PBE run on trigonal ThIr2P2 [P3_121, trigonal] finished: formation enthalpy = -0.91 eV/atom
r2SCAN run on orthorhombic La3TlAs [Cmcm, orthorhombic] finished: formation enthalpy = -0.94 eV/atom
r2SCAN run on monoclinic Eu3Ga2P4 [C2/c, monoclinic] finished: formation enthalpy = -1.06 eV/atom
r2SCAN+U run on monoclinic LiNiCoO3 [C2/m, monoclinic] finished: formation enthalpy = -1.52 eV/atom